Within hybrid DFT (HSE06), ordered Zr0.5Ti0.5PdSi (space group R3m) (biaxially strained by +1.6% in the (11-20) plane) is found to have a V/N of 18 Å³/atom.
A random alloy of Lu0.25Y0.75VO3 (space group Pnma) was studied in hybrid DFT (HSE06), where its computed band-gap energy equals 2.4 eV.
Within r2SCAN+rVV10, β-W (100) grown on hexagonal ZnO (10-10) is found to have a minimum atom–atom distance between film and substrate of 1.88 angstrom and an interfacial dipole energy of -0.15 eV.
Holes in Hg2CdO6S (space group P-1) was studied in HSE06 with spin–orbit coupling, where its Seebeck coefficient (1e+18 cm⁻³ doping, 600 K) equals 676 uV/K, its Seebeck coefficient (1e+19 cm⁻³ doping, 600 K) equals 478 uV/K, its Seebeck coefficient (1e+20 cm⁻³ doping, 600 K) equals 282 uV/K and its Seebeck coefficient (1e+21 cm⁻³ doping, 600 K) equals 98 uV/K.
Interstitial H (H_i) in SrAl2Se4 (strontium aluminum selenide) (space group Cccm) (at the defect's most favorable μ limit) was studied in r2SCAN+rVV10 with HSE06 band edges, where its midgap formation energy equals 2.38 eV.
Within DFT-PBEsol, Ba2MgSe2I2 (space group I4/mmm) is found to have a hole effective mass mh* harmonically averaged over directions of 0.683 m_e, a G_VRH of 15.85 GPa, an E_VRH of 40.98 GPa, a single-crystal elastic constant C11 of 65.06 GPa and a single-crystal elastic constant C12 of 21.65 GPa.
Cr2USe6 (space group C2/m) was studied in r2SCAN+rVV10, where its formation energy relative to the convex hull equals 96 meV/atom, its cohesive energy of the solid equals 4.21 eV/atom, its density equals 6.33 g/cm^3 and its formation enthalpy with spin-orbit coupling equals -0.927 eV/atom.
Within HSEsol, Sn5Ge5Si2 (space group Cm) is found to have a density of states N(E) averaged over approximately EF ± 0.4 eV of 0.037 states/eV per atom.
the ZrAg/Ge (110) metal-semiconductor junction was studied in DFT (r2SCAN), where its interface energy per unit area equals -0.99 J/m².
A15 Mo3Si was studied in vdW-DF-cx, where its formation energy per atom equals -0.3 eV/atom. When Mo3Si (Pm-3n) is measured, the formation enthalpy is -125.2 kJ/mol (single crystal, 298 K).
Within r2SCAN+rVV10 shifted to the HSE06 gap, PuNaGe2Br8 (space group P2/m) is found to have a computed optical absorption onset relative to Eg of 0.41 eV, a threshold energy for direct absorption of 10 per micrometer of 4.60 eV, an absorption coefficient at 589 nm from direct transitions of 0.00 per μm and a limiting efficiency of a 0.5-micrometre-thick solar cell based on the direct absorption spectrum of 1.7 %.
Within DFT (r2SCAN), the Mg-Cu-Ga compound Mg14CuGa (space group P-6m2) is found to have an unscreened Drude plasma energy of 5.15 eV, an energy of the lowest-lying plasmon of 11.38 eV, a localised surface plasmon Q factor (−ε1/ε2) for 633 nm light of 2.4, a solar absorptivity of the opaque material of 14 %, a fraction of daylight transmitted by a 10-nm-thick film of 20 % and a spectral width of the hyperbolic regime of 0.00 eV.
GaAgGeSe4 (space group I-4) was studied in r2SCAN and r2SCAN+rVV10 (remark: signs depend on the cell's orientation), where its linear electrooptic coefficient r41 (ionic term) equals 1.92 pm/V, its linear electrooptic coefficient r63 (ionic term) equals 0.09 pm/V, its linear electrooptic coefficient r51 (ionic term) equals -0.06 pm/V and its linear electrooptic coefficient r13 (ionic term) equals 0.38 pm/V.
SiBC:H glass (30 at.% Si, 6 at.% B, 50 at.% C and 14 at.% H, ρ = 2.181 g/cm³) was studied in r2SCAN+rVV10 (remark: a learned potential made the glass), where its specific heat capacity in the harmonic approximation at 500 K equals 1.18 kJ/(kg K) and its specific heat capacity in the harmonic approximation at 600 K equals 1.28 kJ/(kg K).
CuZnF5 (copper zinc fluoride) (space group P21/c) was studied in DFT (r2SCAN), where its energy separation to the next valence band of the same spin equals 0.00 eV.
LiNbTe2 (lithium niobium telluride) (space group P63/mmc) was studied in PET-OMat-S (machine-learned potential), where its G_VRH equals 31.51 GPa, its E_VRH equals 77.86 GPa, its single-crystal elastic constant C11 equals 102.8 GPa, its single-crystal elastic constant C12 equals 34.24 GPa, its single-crystal elastic constant C13 equals 28.44 GPa and its single-crystal elastic constant C33 equals 65.59 GPa.